First-principles data

Crystal & Space group & System & Functional & Result & expt. \\
\hline
ZrAu2 & I4/mmm & - & PBE0 & energy of formation -0.6 eV per atom & - \\
barium nickel molybdenum oxide Ba24NiMo7O48 & P1 & - & r²SCAN & density 6.19 g/cm³; energy above competing phases 24 meV/atom; cohesive energy 5.58 eV/atom & - \\
TlOH (thallium(I) hydroxide) & P21 & - & r2SCAN+rVV10 & nearest neighbours (O–H) 0.97 Å; nearest neighbours (Tl–O) 2.44 Å & - \\
Th-Mg-Ir compound ThMgIr4 & F-43m & - & r²SCAN & unscreened plasma energy of free electrons 2.51 eV; lowest plasmon 14.32 eV; plasmonic quality −ε1/ε2 at 633 nm 0.15; sunlight absorbed by an opaque piece 36 %; daylight through a 10 nm film 14 %; mean interband ε2 from 800 to 2500 nm 63 & - \\
Ni-Sn compound Ni5Sn & R32 & Co_Ni (next to 9 Ni and 3 Sn), 1 in 20 & GGA-PBEsol & substitution energy 0.4 eV & - \\
Au & Fm-3m & - & LDA (VWN) & theoretical band gap 0.0 eV & band gap = 0 eV (a metal, no gap) \\
rubidium potassium neptunium oxide RbK2NpO5 & Immm & - & r²SCAN & energy above hull 0.0 meV/atom; cohesive energy 4.75 eV/atom; density 4.76 g/cm³; formation energy with spin-orbit coupling -2.459 eV/atom & - \\
Ti-Co-Sn compound TiCoSn & Pnma & (010) face, 8.1 Å film & HSE & density of states within about 0.2 eV of the Fermi level 0.637 states/eV per atom & - \\
HgCdSTe & R3m & - & GGA-PBEsol & volume 30 Å³ per atom & - \\
wurtzite AlN & P63mc & Ca on Al's site next to Y on Al's site & HSE & net spin moment (charge +1) 2 μB; net spin moment (charge 0) 1 μB; net spin moment (charge -1) 0 μB & - \\
B2ClBr5 & Pm & at 1 GPa & HSE06+BSE & binding energy of the lowest direct exciton 2.443 eV; energy of the lowest bright exciton 3.981 eV; refractive index at 589 nm with excitons 1.953 & - \\
barium strontium arsenide BaSr2As2 & P-3m1 & valence-band holes & HSE06+SOC & Seebeck coefficient at 300 K (doping 1e+18 per cm³) 681 μV/K; Seebeck coefficient at 300 K (doping 1e+19 per cm³) 483 μV/K; Seebeck coefficient at 300 K (doping 1e+20 per cm³) 294 μV/K; Seebeck coefficient at 300 K (doping 1e+21 per cm³) 127 μV/K & - \\
Na4Ga3Ge3O12Cl & P-43n & at 300 K & r²SCAN & median free path (heat carriers) 65 nm; median speed (heat carriers) 2.4 km/s; median lifetime (heat carriers) 21 ps & - \\
Pd-Cu-In compound Pd3Cu3In2 & Pmmm & - & BEEF-vdW & density of states within about 0.4 eV of the Fermi level 0.343 states/eV per atom & - \\
Y-Ir-Ga compound YIr2Ga2 & I4/mmm & - & r²SCAN & permittivity at 633 nm (ε1) -1.9; permittivity at 633 nm (ε2) 21 & - \\
Fm-3m LiF(100) on I-42m Cu2WS4(001) & - & - & r2SCAN+rVV10 with HSE06 band edges & valence offset (film less substrate) -3.05 eV; conduction offset (film less substrate) 6.49 eV & - \\